Calculated properties

When cubic CaZrAl4 (F-43m) is calculated with DFT-r2SCAN, the plasma frequency is 3.29 eV, the root mean square (RMS) electron velocity on the Fermi surface is 3.49 ×10⁵ m/s and the product of resistivity and mean free path is 18.1 ×10⁻¹⁶ Ω m².
We ran r²SCAN+rVV10 on tetragonal Ba2Al (I4/mmm) and found that its plasma frequency is 2.61 eV, its root mean square (RMS) electron velocity on the Fermi surface is 4.40 ×10⁵ m/s, its product of resistivity and mean free path is 33.1 ×10⁻¹⁶ Ω m², its minimum plasma energy ħω_p is 1.77 eV, its maximum Drude plasma frequency is 2.95 eV and its resistivity–mean free path product along the best axis is 25.5 ×10⁻¹⁶ Ω m².
When rhombohedral Sc2Ni9In (R-3m) is calculated with DFT-r2SCAN, the plasma frequency is 3.12 eV, the root mean square (RMS) electron velocity on the Fermi surface is 2.38 ×10⁵ m/s, the product of resistivity and mean free path is 14.3 ×10⁻¹⁶ Ω m², the minimum plasma energy ħω_p is 2.23 eV, the maximum Drude plasma frequency is 3.48 eV and the resistivity–mean free path product along the best axis is 12.2 ×10⁻¹⁶ Ω m².
We ran DFT-r2SCAN on hexagonal Zr6RuAs2 (P-62m) and found that its plasma frequency is 3.32 eV, its root mean square (RMS) electron velocity on the Fermi surface is 2.77 ×10⁵ m/s, its product of resistivity and mean free path is 13.5 ×10⁻¹⁶ Ω m², its minimum plasma energy ħω_p is 2.42 eV, its maximum Drude plasma frequency is 4.62 eV and its resistivity–mean free path product along the best axis is 7.70 ×10⁻¹⁶ Ω m².
When hexagonal PtCu (P-6m2) is calculated with DFT-r2SCAN, the plasma frequency is 7.24 eV, the root mean square (RMS) electron velocity on the Fermi surface is 8.44 ×10⁵ m/s, the product of resistivity and mean free path is 8.07 ×10⁻¹⁶ Ω m², the minimum plasma energy ħω_p is 5.11 eV, the maximum Drude plasma frequency is 8.10 eV and the resistivity–mean free path product along the best axis is 6.67 ×10⁻¹⁶ Ω m².
When orthorhombic Zr4Fe3Rh (Pmmm) is calculated with DFT-r2SCAN, the plasma frequency is 4.71 eV, the root mean square (RMS) electron velocity on the Fermi surface is 4.29 ×10⁵ m/s, the product of resistivity and mean free path is 11.1 ×10⁻¹⁶ Ω m², the minimum plasma energy ħω_p is 4.32 eV, the maximum Drude plasma frequency is 4.96 eV and the resistivity–mean free path product along the best axis is 9.53 ×10⁻¹⁶ Ω m².
We ran r²SCAN+rVV10 on trigonal LaHgTc2O8 (P-3m1) and found that its plasma frequency is 1.09 eV, its root mean square (RMS) electron velocity on the Fermi surface is 1.52 ×10⁵ m/s, its product of resistivity and mean free path is 67.0 ×10⁻¹⁶ Ω m², its minimum plasma energy ħω_p is 0.71 eV, its maximum Drude plasma frequency is 1.24 eV and its resistivity–mean free path product along the best axis is 55.6 ×10⁻¹⁶ Ω m².
We ran DFT-r2SCAN on tetragonal La2IrPd3Ge4 (P-4m2) and found that its plasma frequency is 3.89 eV, its root mean square (RMS) electron velocity on the Fermi surface is 4.50 ×10⁵ m/s, its product of resistivity and mean free path is 15.5 ×10⁻¹⁶ Ω m², its minimum plasma energy ħω_p is 1.48 eV, its maximum Drude plasma frequency is 4.65 eV and its resistivity–mean free path product along the best axis is 10.9 ×10⁻¹⁶ Ω m².
When orthorhombic La6Pd2Sn (Immm) is calculated with DFT-r2SCAN, the plasma frequency is 1.85 eV, the root mean square (RMS) electron velocity on the Fermi surface is 2.17 ×10⁵ m/s, the product of resistivity and mean free path is 33.4 ×10⁻¹⁶ Ω m², the minimum plasma energy ħω_p is 1.66 eV, the maximum Drude plasma frequency is 2.01 eV and the resistivity–mean free path product along the best axis is 29.9 ×10⁻¹⁶ Ω m².
When BaCu6As4 (I4/mmm) is calculated with DFT-r2SCAN, the plasma frequency is 4.32 eV, the root mean square (RMS) electron velocity on the Fermi surface is 5.47 ×10⁵ m/s, the product of resistivity and mean free path is 14.9 ×10⁻¹⁶ Ω m², the minimum plasma energy ħω_p is 2.58 eV, the maximum Drude plasma frequency is 4.97 eV and the resistivity–mean free path product along the best axis is 11.4 ×10⁻¹⁶ Ω m².
When triclinic TaRh4Pt7 (P-1) is calculated with DFT-r2SCAN, the plasma frequency is 4.51 eV, the root mean square (RMS) electron velocity on the Fermi surface is 3.10 ×10⁵ m/s, the product of resistivity and mean free path is 8.32 ×10⁻¹⁶ Ω m², the minimum plasma energy ħω_p is 3.78 eV, the maximum Drude plasma frequency is 5.35 eV and the resistivity–mean free path product along the best axis is 6.33 ×10⁻¹⁶ Ω m².
We ran DFT-r2SCAN on tetragonal La5Rh2Ag (I4/mcm) and found that its plasma frequency is 2.39 eV, its root mean square (RMS) electron velocity on the Fermi surface is 2.49 ×10⁵ m/s, its product of resistivity and mean free path is 23.8 ×10⁻¹⁶ Ω m², its minimum plasma energy ħω_p is 2.27 eV, its maximum Drude plasma frequency is 2.45 eV and its resistivity–mean free path product along the best axis is 22.8 ×10⁻¹⁶ Ω m².
When Sc6NiPd5 (Immm) is calculated with DFT-r2SCAN, the plasma frequency is 5.98 eV, the root mean square (RMS) electron velocity on the Fermi surface is 6.27 ×10⁵ m/s, the product of resistivity and mean free path is 9.02 ×10⁻¹⁶ Ω m², the minimum plasma energy ħω_p is 5.74 eV, the maximum Drude plasma frequency is 6.12 eV and the resistivity–mean free path product along the best axis is 8.54 ×10⁻¹⁶ Ω m².